DFT results

DFT-r2SCAN gives Mg2Rh2Al (P4/mbm) a rhodium 4d density of states at the Fermi energy per eV per rhodium atom of 0.26 and an aluminum 3p density of states at the Fermi energy per eV per aluminum atom of 0.23.
DFT-r2SCAN gives Ca3Ir2Zn (R-3c) a calcium 3d density of states at the Fermi energy per eV per calcium atom of 0.22, an iridium 5d density of states at the Fermi energy per eV per iridium atom of 0.35 and a zinc 3d density of states at the Fermi energy per eV per zinc atom of 0.014.
DFT-r2SCAN predicts that NbSn2 (P6222) has a niobium 4d density of states at the Fermi energy per eV per niobium atom of 1.59, a tin 5s density of states at the Fermi energy per eV per tin atom of 0.032 and a tin 5p density of states at the Fermi energy per eV per tin atom of 0.17.
DFT-r2SCAN gives CeZnIn (P63/mmc) a cerium 5d density of states at the Fermi energy per eV per cerium atom of 0.53, a cerium 4f density of states at the Fermi energy per eV per cerium atom of 0.24, a zinc 3d density of states at the Fermi energy per eV per zinc atom of 0.008, an indium 5s density of states at the Fermi energy per eV per indium atom of 0.004 and an indium 5p density of states at the Fermi energy per eV per indium atom of 0.29.
DFT-r2SCAN predicts that VMnFe2 (F-43m) has a vanadium 3d density of states at the Fermi energy per eV per vanadium atom of 0.51, a manganese 3d density of states at the Fermi energy per eV per manganese atom of 0.50 and an iron 3d density of states at the Fermi energy per eV per iron atom of 0.60.
DFT-r2SCAN predicts that NbNiRhZn (I-4m2) has a niobium 4d density of states at the Fermi energy per eV per niobium atom of 0.72, a nickel 3d density of states at the Fermi energy per eV per nickel atom of 0.29, a rhodium 4d density of states at the Fermi energy per eV per rhodium atom of 0.20 and a zinc 3d density of states at the Fermi energy per eV per zinc atom of 0.006.
DFT-r2SCAN gives Nb2Pd2Pt (Immm) a niobium 4d density of states at the Fermi energy per eV per niobium atom of 1.00, a palladium 4d density of states at the Fermi energy per eV per palladium atom of 0.27 and a platinum 5d density of states at the Fermi energy per eV per platinum atom of 0.30.
DFT-r2SCAN gives ScNiSn3 (Cmmm) a scandium 3d density of states at the Fermi energy per eV per scandium atom of 0.74, a nickel 3d density of states at the Fermi energy per eV per nickel atom of 0.26, a tin 5s density of states at the Fermi energy per eV per tin atom of 0.023 and a tin 5p density of states at the Fermi energy per eV per tin atom of 0.15.